{"compound": "RhNiCuSn", "space_group": "F-43m", "method": "r2SCAN meta-GGA", "conventional cell volume [Å³]": 222.1, "number of atoms in the cell": 16, "volume per atom [Å³]": 13.88}
{"compound": "W2GeSi3", "space_group": "Imma", "method": "MACE-MPA-0 (machine-learned potential)", "conventional cell volume [Å³]": 334.3, "number of formula units Z": 4}
{"compound": "Rb8SeSTe2", "space_group": "P2/m", "method": "PET-OMat-S (machine-learned potential)", "conventional cell volume (12 atoms) [Å³]": 570.7}
{"compound": "CsCl-type ruthenium monoaluminide", "method": "r2SCAN meta-GGA", "conventional cell volume (2 atoms) [Å³]": 26.52}
{"compound": "BaPb3S2O10", "space_group": "Cm", "method": "DFT (PBE)", "conventional cell volume [Å³]": 553.7, "number of formula units Z": 2}
{"compound": "CsPbTlCl6", "space_group": "P312", "method": "DFT (PBEsol)", "conventional cell volume (9 atoms) [Å³]": 332.8}
{"compound": "C16H12BrN", "space_group": "C2", "method": "r2SCAN+rVV10", "conventional cell volume [Å³]": 1234, "number of formula units Z": 4}
{"compound": "Hf2Ni3Si4", "space_group": "P-3m1", "method": "MACE-MPA-0 (machine-learned potential)", "conventional cell volume [Å³]": 137.6, "number of atoms in the cell": 9}
{"compound": "Ag2SnAs2O6", "space_group": "P-3m1", "method": "r2SCAN meta-GGA", "conventional cell volume (11 atoms) [Å³]": 153.0}
{"compound": "ZrSe5", "space_group": "Cmcm", "method": "rev-vdW-DF2", "conventional cell volume [Å³]": 629.0, "number of atoms in the cell": 24}
{"compound": "MgSiI4", "space_group": "P2/c", "method": "r2SCAN+rVV10", "conventional cell volume (12 atoms) [Å³]": 411.4}
{"compound": "NbW2Ge2Si4", "space_group": "Fmm2", "method": "r2SCAN meta-GGA", "conventional cell volume [Å³]": 516.0, "number of formula units Z": 4}